Q: What does r2SCAN+D3(BJ) give for trigonal HfZrS4 (space group P-3m1)?
A: The cell volume is 269.2 Å³ and the number of formula units Z is 2.

Q: What does PBE give for cubic strontium monobromide (space group Fm-3m)?
A: The cell volume is 268.5 Å³ and the number of atoms in the cell is 8.

Task: estimate the PBEsol result for L12 FeNi3.
Answer: cell volume 42.43 Å³ and number of atoms in the cell 4

Q: What does PBE give for monoclinic SnGe2Se3 (space group C2/m)?
A: The cell volume (Z = 4) is 586.6 Å³.

Q: What does PBEsol give for tetragonal Sr2SnTiO6 (space group I4/m)?
A: The cell volume is 249.6 Å³, the number of formula units Z is 2 and the volume per atom is 12.48 Å³.

Q: What does PET-MAD-S 1.6 (machine-learned potential) give for orthorhombic Rb3AgF4 (space group Immm)?
A: The cell volume is 330.3 Å³, the number of atoms in the cell is 16 and the volume per atom is 20.65 Å³.

Task: estimate the PBEsol result for B2 iron monosilicide.
Answer: cell volume (Z = 1) 20.42 Å³

Task: estimate the PBEsol result for rutile platinum dioxide (space group P4_2/mnm).
Answer: cell volume 65.40 Å³, number of formula units Z 2 and volume per atom 10.90 Å³

Q: What does r²SCAN give for CuPt-ordered Ga2AsSb?
A: The cell volume (hexagonal axes) is 309.5 Å³ and the number of atoms in the cell is 12.

Q: What does SCAN give for rhombohedral sodium yttrium fluoride (space group R-3m)?
A: The cell volume (hexagonal axes, 18 atoms) is 243.1 Å³.

Q: What does PBEsol give for rhombohedral Li3CuBr6 (space group R3)?
A: The cell volume (hexagonal axes, 30 atoms) is 666.2 Å³ and the volume per atom is 22.21 Å³.

Q: What does LDA give for tetragonal Ba4SrAu2S8 (space group I4/mmm)?
A: The cell volume is 761.4 Å³ and the number of atoms in the cell is 30.

Q: What does HSE06 give for cubic Cs3SO4Br (space group P-43m)?
A: The cell volume (Z = 1) is 280.6 Å³ and the volume per atom is 31.18 Å³.

Task: estimate the PBEsol result for rhombohedral LaBiTiAlO6 (space group R3).
Answer: cell volume (hexagonal axes, Z = 3) 343.3 Å³

Task: estimate the r2SCAN+rVV10 result for monoclinic AgPbAsSe3 (space group Cm).
Answer: cell volume 290.9 Å³, number of atoms in the cell 12 and volume per atom 24.24 Å³

Q: What does r²SCAN give for Be3AsN (space group R3c)?
A: The cell volume (hexagonal axes, Z = 6) is 286.2 Å³.

Task: estimate the HSE06+D3 result for tetragonal Sr2ZnO2I2 (space group I4/mmm).
Answer: cell volume 335.7 Å³ and number of formula units Z 2

Task: estimate the PET-OMat-S (machine-learned potential) result for D019 MoRh3 (space group P6_3/mmc).
Answer: cell volume 114.1 Å³ and number of atoms in the cell 8

Task: estimate the rev-vdW-DF2 result for monoclinic Al2SeSCl2 (space group Pm).
Answer: cell volume 147.7 Å³, number of atoms in the cell 6 and volume per atom 24.61 Å³

Task: estimate the r2SCAN+SOC result for hexagonal tantalum nitride (space group P6_3mc).
Answer: cell volume (Z = 2) 51.73 Å³

Q: What does LDA give for 1T-silicon ditelluride?
A: The cell volume is 79.96 Å³ and the number of formula units Z is 1.

Task: estimate the r²SCAN result for Eu2Ti2O7 (space group Fd-3m).
Answer: cell volume 1061 Å³, number of atoms in the cell 88 and volume per atom 12.06 Å³

Task: estimate the PBEsol result for trigonal SnZn3O4 (space group P3m1).
Answer: cell volume 105.7 Å³ and number of formula units Z 1

Q: What does PBEsol give for V9Ir (space group C2/m)?
A: The cell volume (20 atoms) is 258.9 Å³.